Simulation summary

La2NiB10 (Pbam) / r2SCAN / hull distance 0.0 meV/atom / E$_{coh}$ 6.35 eV/atom / DOS at the Fermi level 0.17 per eV per atom / band value of the electronic specific heat coefficient 5.3 mJ/(mol K²) / density 5.45 g/cm^3
NpRh3H (Pm-3m) / r2SCAN / hull distance 0.0 meV/atom / E$_{coh}$ 5.11 eV/atom / DOS at the Fermi level 0.82 per eV per atom / band value of the electronic specific heat coefficient 9.70 mJ/(mol K²) / density 13.47 g/cm^3 / formation energy per atom including spin-orbit coupling -0.516 eV/atom
Ba$_2$PtGe$_3$ (#69) / r2SCAN / hull distance 21 meV/atom / E$_{coh}$ 4.37 eV/atom / DOS at the Fermi level 0.49 per eV per atom / band value of the electronic specific heat coefficient 6.90 mJ/(mol K²) / density 7.00 g/cm^3 / formation energy per atom including spin-orbit coupling -0.795 eV/atom
ScNi7 (Fm-3m) / r2SCAN / hull distance 100 meV/atom / E$_{coh}$ 4.68 eV/atom / DOS at the Fermi level 1.14 per eV per atom / band value of the electronic specific heat coefficient 21.44 mJ/(mol K²) / density 8.29 g/cm^3